First-principles data

Calculations on Hf3ZrC4 (space group Pm-3m) with r²SCAN yield an energy above the convex hull of 4 meV per atom, an E_coh per atom of 7.97 eV/atom, a DOS(EF) of 0.12 per eV per atom, a band-structure Sommerfeld coefficient γ_band of 2.24 mJ/(mol K²), a crystal density of 11.08 g/cm^3 and a heat of formation with spin-orbit effects included of -1.062 eV/atom.
With r²SCAN, we obtain for Y5FeAg2 (space group Pbam) an energy above the convex hull of 101 meV per atom, an E_coh per atom of 3.94 eV/atom, a DOS(EF) of 0.83 per eV per atom, a band-structure Sommerfeld coefficient γ_band of 15.68 mJ/(mol K²) and a crystal density of 5.83 g/cm^3.
Calculations on Y3MgPt8 (space group R3m) with r²SCAN yield an energy above the convex hull of 38 meV per atom, an E_coh per atom of 6.03 eV/atom, a DOS(EF) of 0.42 per eV per atom, a band-structure Sommerfeld coefficient γ_band of 12.0 mJ/(mol K²), a crystal density of 14 g/cm^3 and a heat of formation with spin-orbit effects included of -1.058 eV/atom.
With r²SCAN, we obtain for Sc3AlO (space group Cmmm) an energy above the convex hull of 45 meV per atom, an E_coh per atom of 5.22 eV/atom, a DOS(EF) of 0.49 per eV per atom, a band-structure Sommerfeld coefficient γ_band of 5.80 mJ/(mol K²) and a crystal density of 3.48 g/cm^3.
With r²SCAN, we obtain for La3Ge7 (space group Cmmm) an energy above the convex hull of 141 meV per atom, an E_coh per atom of 4.44 eV/atom, a DOS(EF) of 0.46 per eV per atom, a band-structure Sommerfeld coefficient γ_band of 10.8 mJ/(mol K²) and a crystal density of 6.50 g/cm^3.
Calculations on SrNbO3 (space group R-3c) with r²SCAN yield an energy above the convex hull of 2 meV per atom, an E_coh per atom of 6.44 eV/atom, a DOS(EF) of 0.25 per eV per atom, a band-structure Sommerfeld coefficient γ_band of 2.95 mJ/(mol K²) and a crystal density of 5.79 g/cm^3.
With r²SCAN, we obtain for La2Rh4CuGa3 (space group P-4m2) an energy above the convex hull of 41 meV per atom, an E_coh per atom of 4.96 eV/atom, a DOS(EF) of 0.46 per eV per atom, a band-structure Sommerfeld coefficient γ_band of 10.9 mJ/(mol K²) and a crystal density of 8.63 g/cm^3.
With r²SCAN, we obtain for LaMgPd2 (space group Pmmn) an energy above the convex hull of 39 meV per atom, an E_coh per atom of 4.20 eV/atom, a DOS(EF) of 0.43 per eV per atom, a band-structure Sommerfeld coefficient γ_band of 4.04 mJ/(mol K²) and a crystal density of 7.14 g/cm^3.
With r²SCAN, we obtain for Ba2Pd6AgSi (space group C2/m) an energy above the convex hull of 53 meV per atom, an E_coh per atom of 4.17 eV/atom, a DOS(EF) of 0.34 per eV per atom, a band-structure Sommerfeld coefficient γ_band of 8.1 mJ/(mol K²) and a crystal density of 7.97 g/cm^3.
With r²SCAN, we obtain for CePtSnH2 (space group P63/mmc) an energy above the convex hull of 0.0 meV per atom, an E_coh per atom of 4.30 eV/atom, a DOS(EF) of 0.35 per eV per atom, a band-structure Sommerfeld coefficient γ_band of 4.15 mJ/(mol K²), a crystal density of 9.71 g/cm^3 and a heat of formation with spin-orbit effects included of -0.781 eV/atom.
Calculations on Ca2Pt2Sn (space group Immm) with r²SCAN yield an energy above the convex hull of 29 meV per atom, an E_coh per atom of 4.75 eV/atom, a DOS(EF) of 0.47 per eV per atom, a band-structure Sommerfeld coefficient γ_band of 5.60 mJ/(mol K²), a crystal density of 8.66 g/cm^3 and a heat of formation with spin-orbit effects included of -0.966 eV/atom.
With r²SCAN, we obtain for NbFeOsGa (space group F-43m) an energy above the convex hull of 78 meV per atom, an E_coh per atom of 5.71 eV/atom, a DOS(EF) of 0.66 per eV per atom, a band-structure Sommerfeld coefficient γ_band of 6.28 mJ/(mol K²), a crystal density of 11.78 g/cm^3 and a heat of formation with spin-orbit effects included of -0.187 eV/atom.
Calculations on La6Bi2AsTe3 (space group C2/m) with r2SCAN+rVV10 yield an energy above the convex hull of 13 meV per atom, an E_coh per atom of 5.11 eV/atom, a DOS(EF) of 0.42 per eV per atom, a band-structure Sommerfeld coefficient γ_band of 12.0 mJ/(mol K²), a crystal density of 6.97 g/cm^3 and a heat of formation with spin-orbit effects included of -1.680 eV/atom.
With r2SCAN+rVV10, we obtain for CaLaN (space group P4/nmm) an energy above the convex hull of 57 meV per atom, an E_coh per atom of 4.75 eV/atom, a DOS(EF) of 0.44 per eV per atom, a band-structure Sommerfeld coefficient γ_band of 3.09 mJ/(mol K²) and a crystal density of 4.34 g/cm^3.
Calculations on Sr2PdCuAs2 (space group P-6m2) with r²SCAN yield an energy above the convex hull of 0.0 meV per atom, an E_coh per atom of 3.91 eV/atom, a DOS(EF) of 0.21 per eV per atom, a band-structure Sommerfeld coefficient γ_band of 3.00 mJ/(mol K²) and a crystal density of 5.94 g/cm^3.
With r²SCAN, we obtain for MnNiPt3 (space group Cmcm) an energy above the convex hull of 20 meV per atom, an E_coh per atom of 5.38 eV/atom, a DOS(EF) of 0.66 per eV per atom, a band-structure Sommerfeld coefficient γ_band of 7.80 mJ/(mol K²), a crystal density of 16.42 g/cm^3 and a heat of formation with spin-orbit effects included of -0.383 eV/atom.
With r²SCAN, we obtain for Y3As2S (space group Immm) an energy above the convex hull of 0.0 meV per atom, an E_coh per atom of 5.52 eV/atom, a DOS(EF) of 0.25 per eV per atom, a band-structure Sommerfeld coefficient γ_band of 3.48 mJ/(mol K²) and a crystal density of 5.28 g/cm^3.
With r²SCAN, we obtain for Co5NiGa6 (space group Cmmm) an energy above the convex hull of 9 meV per atom, an E_coh per atom of 4.00 eV/atom, a DOS(EF) of 0.24 per eV per atom, a band-structure Sommerfeld coefficient γ_band of 6.8 mJ/(mol K²) and a crystal density of 9.08 g/cm^3.
Calculations on CaMg2Co9 (space group R-3m) with r²SCAN yield an energy above the convex hull of 86 meV per atom, an E_coh per atom of 3.95 eV/atom, a DOS(EF) of 0.67 per eV per atom, a band-structure Sommerfeld coefficient γ_band of 19.0 mJ/(mol K²) and a crystal density of 6.32 g/cm^3.
Calculations on La2RhPd3P4 (space group P-4m2) with r²SCAN yield an energy above the convex hull of 96 meV per atom, an E_coh per atom of 4.98 eV/atom, a DOS(EF) of 0.41 per eV per atom, a band-structure Sommerfeld coefficient γ_band of 9.5 mJ/(mol K²) and a crystal density of 7.70 g/cm^3.
Calculations on Sc5HfAl6 (space group Immm) with r²SCAN yield an energy above the convex hull of 47 meV per atom, an E_coh per atom of 4.44 eV/atom, a DOS(EF) of 0.45 per eV per atom, a band-structure Sommerfeld coefficient γ_band of 12.6 mJ/(mol K²), a crystal density of 4.12 g/cm^3 and a heat of formation with spin-orbit effects included of -0.431 eV/atom.
Calculations on Hf3Co2Rh (space group Cmmm) with r²SCAN yield an energy above the convex hull of 18 meV per atom, an E_coh per atom of 6.24 eV/atom, a DOS(EF) of 0.48 per eV per atom, a band-structure Sommerfeld coefficient γ_band of 6.84 mJ/(mol K²), a crystal density of 12.74 g/cm^3 and a heat of formation with spin-orbit effects included of -0.582 eV/atom.
Calculations on Zr4SnAsN2 (space group P-6m2) with r²SCAN yield an energy above the convex hull of 102 meV per atom, an E_coh per atom of 6.18 eV/atom, a DOS(EF) of 0.32 per eV per atom, a band-structure Sommerfeld coefficient γ_band of 6.00 mJ/(mol K²), a crystal density of 7.32 g/cm^3 and a heat of formation with spin-orbit effects included of -1.368 eV/atom.
With r²SCAN, we obtain for Zr2Ni9Al (space group P4/mmm) an energy above the convex hull of 17 meV per atom, an E_coh per atom of 5.16 eV/atom, a DOS(EF) of 0.38 per eV per atom, a band-structure Sommerfeld coefficient γ_band of 10.7 mJ/(mol K²) and a crystal density of 8.38 g/cm^3.